Calculations on TaCoSi (Pnma) with DFT (r2SCAN) yield an elastic shear modulus of 150 GPa and a Young's modulus E of 376 GPa.
Calculations on Zr3Ta2C5 (C2/m) with DFT (r2SCAN) yield an elastic shear modulus of 204 GPa and a Young's modulus E of 490 GPa.
Calculations on RhPd6Ag (P4/mmm) with DFT (r2SCAN) yield an elastic shear modulus of 63.6 GPa, a Young's modulus E of 170 GPa, a Poisson's ratio σ of 0.34, a density ρ of 11.7 g/cm3, a bulk modulus of 176 GPa and a universal anisotropy factor AU of 0.69.
With DFT (r2SCAN), we obtain for Sc4NiIr2Zn (R-3m) an elastic shear modulus of 52.4 GPa, a Young's modulus E of 139 GPa, a Poisson's ratio σ of 0.33, a density ρ of 8.53 g/cm3, a bulk modulus of 137 GPa and a universal anisotropy factor AU of 0.39.
Calculations on Zr2CuIn (P4/mmm) with DFT (r2SCAN) yield an elastic shear modulus of 42.5 GPa, a Young's modulus E of 113 GPa, a Poisson's ratio σ of 0.33, a density ρ of 7.69 g/cm3, a bulk modulus of 110 GPa and a universal anisotropy factor AU of 0.42.
Calculations on Hf3TaRu4 (P4/mmm) with DFT (r2SCAN) yield an elastic shear modulus of 95 GPa and a Young's modulus E of 250 GPa.
With r2SCAN+rVV10, we obtain for SrTh5Sb3 (I4/mmm) an elastic shear modulus of 27 GPa and a Young's modulus E of 72 GPa.
Calculations on InSb3O6 (P21) with r2SCAN+rVV10 yield an elastic shear modulus of 22 GPa and a Young's modulus E of 53 GPa.
Calculations on beta-InSe (P63/mmc) with r2SCAN+rVV10 yield an elastic shear modulus of 15.1 GPa, a Young's modulus E of 38.3 GPa, a Poisson's ratio σ of 0.27, a density ρ of 5.44 g/cm3, a bulk modulus of 25.8 GPa and a universal anisotropy factor AU of 1.4. When it is measured, the density is 5.55 g/cm³ (hexagonal). When InSe (phase not stated) is measured, the bulk modulus is 24 GPa.
With DFT (r2SCAN), we obtain for Zr3NbC4 (R-3m) an elastic shear modulus of 187 GPa and a Young's modulus E of 450 GPa.
Calculations on BaEr2Si3O10 (P21/m) with DFT (r2SCAN) yield an elastic shear modulus of 46.4 GPa, a Young's modulus E of 121 GPa, a Poisson's ratio σ of 0.31, a density ρ of 5.57 g/cm3, a bulk modulus of 104 GPa and a universal anisotropy factor AU of 1.5.
With DFT (r2SCAN), we obtain for BaScCo4P4 (P4/mmm) an elastic shear modulus of 70.9 GPa, a Young's modulus E of 175 GPa, a Poisson's ratio σ of 0.24, a density ρ of 5.91 g/cm3, a bulk modulus of 110 GPa and a universal anisotropy factor AU of 0.26.
With r2SCAN+U, we obtain for AlVF6 (R-3) an elastic shear modulus of 49.8 GPa, a Young's modulus E of 103 GPa, a Poisson's ratio σ of 0.03, a density ρ of 3.43 g/cm3, a bulk modulus of 30.4 GPa and a universal anisotropy factor AU of 3.0.
Calculations on Ti3PdAl2C (Fd-3m) with DFT (r2SCAN) yield an elastic shear modulus of 91.2 GPa, a Young's modulus E of 231 GPa, a Poisson's ratio σ of 0.27, a density ρ of 5.35 g/cm3, a bulk modulus of 166 GPa and a universal anisotropy factor AU of 0.11.
With r2SCAN+rVV10, we obtain for Ge3Te2Cl6 (P-1) an elastic shear modulus of 3 GPa and a Young's modulus E of 9 GPa.
With DFT (r2SCAN), we obtain for 3R-CuAlO2 an elastic shear modulus of 88.5 GPa and a Young's modulus E of 230 GPa.
With r2SCAN+U, we obtain for Y3VO6 (Cmc21) an elastic shear modulus of 66.5 GPa, a Young's modulus E of 171 GPa, a Poisson's ratio σ of 0.28, a density ρ of 5.21 g/cm3, a bulk modulus of 130 GPa and a universal anisotropy factor AU of 0.43.
With DFT (r2SCAN), we obtain for CaLa2Co (R-3m) an elastic shear modulus of 8.3 GPa, a Young's modulus E of 22.2 GPa, a Poisson's ratio σ of 0.34, a density ρ of 4.50 g/cm3, a bulk modulus of 22.5 GPa and a universal anisotropy factor AU of 1.9.
With DFT (r2SCAN), we obtain for Hf3Sb (I-4) an elastic shear modulus of 56.4 GPa, a Young's modulus E of 147 GPa, a Poisson's ratio σ of 0.30, a density ρ of 12.3 g/cm3, a bulk modulus of 122 GPa and a universal anisotropy factor AU of 0.15. When Hf3Sb (I-4) is measured, the density is 12.37 g/cm³ (Fe3P type, X-ray density, X-ray powder diffraction).
With DFT (r2SCAN), we obtain for W2Si (Fddd) an elastic shear modulus of 162 GPa and a Young's modulus E of 412 GPa.
With DFT (r2SCAN), we obtain for OsSbSe (P21/c) an elastic shear modulus of 98.2 GPa, a Young's modulus E of 241 GPa, a Poisson's ratio σ of 0.23, a density ρ of 10.7 g/cm3, a bulk modulus of 146 GPa and a universal anisotropy factor AU of 0.31. Measurements on it find a density of 10.89 g/cm³ (arsenopyrite type, 298 K, X-ray density).
With r2SCAN+rVV10, we obtain for Rb2SnTe5 (I4/mcm) an elastic shear modulus of 12 GPa and a Young's modulus E of 30 GPa.
With DFT (r2SCAN), we obtain for Nd2ReC2 (Pnma) an elastic shear modulus of 62.3 GPa, a Young's modulus E of 158 GPa, a Poisson's ratio σ of 0.27, a density ρ of 9.03 g/cm3, a bulk modulus of 113 GPa and a universal anisotropy factor AU of 0.30.
With DFT (r2SCAN), we obtain for hR6-CaSi2 an elastic shear modulus of 43.8 GPa, a Young's modulus E of 108 GPa, a Poisson's ratio σ of 0.23, a density ρ of 2.44 g/cm3, a bulk modulus of 64.9 GPa and a universal anisotropy factor AU of 0.47. When CaSi2 (R-3m) is measured, the density is 2.5 g/cm³ (298 K).
Calculations on LuCuO3 (Pnma) with r2SCAN+U+rVV10 yield an elastic shear modulus of 73 GPa and a Young's modulus E of 190 GPa.
With DFT (r2SCAN), we obtain for LiEu3O4 (Pnma) an elastic shear modulus of 57.1 GPa, a Young's modulus E of 144 GPa, a Poisson's ratio σ of 0.26, a density ρ of 7.69 g/cm3, a bulk modulus of 99.0 GPa and a universal anisotropy factor AU of 0.08. Experimentally, it has a density of 7.51 g/cm³ (single crystal, X-ray density).
Calculations on GeV4Se4S4 (F-43m) with DFT (r2SCAN) yield an elastic shear modulus of 37.9 GPa, a Young's modulus E of 91.6 GPa, a Poisson's ratio σ of 0.21, a density ρ of 4.58 g/cm3, a bulk modulus of 52.7 GPa and a universal anisotropy factor AU of 0.21.
With DFT (r2SCAN), we obtain for RuRh2In4 (I4/mmm) an elastic shear modulus of 64.8 GPa, a Young's modulus E of 169 GPa, a Poisson's ratio σ of 0.31, a density ρ of 9.88 g/cm3, a bulk modulus of 145 GPa and a universal anisotropy factor AU of 0.47.
With DFT (r2SCAN), we obtain for SrLa2Sc2O7 (I4/mmm) an elastic shear modulus of 75.9 GPa, a Young's modulus E of 194 GPa, a Poisson's ratio σ of 0.28, a density ρ of 5.52 g/cm3, a bulk modulus of 148 GPa and a universal anisotropy factor AU of 0.05.
Calculations on TaVO4 (C2/m) with r2SCAN+U yield an elastic shear modulus of 66.5 GPa, a Young's modulus E of 178 GPa, a Poisson's ratio σ of 0.34, a density ρ of 6.40 g/cm3, a bulk modulus of 187 GPa and a universal anisotropy factor AU of 0.90.
Calculations on Pd3Pt4Zn (C2/m) with DFT (r2SCAN) yield an elastic shear modulus of 59.4 GPa, a Young's modulus E of 164 GPa, a Poisson's ratio σ of 0.38, a density ρ of 16.2 g/cm3, a bulk modulus of 220 GPa and a universal anisotropy factor AU of 1.1.
With DFT (r2SCAN), we obtain for TiIrZn (Pnma) an elastic shear modulus of 49 GPa and a Young's modulus E of 134 GPa.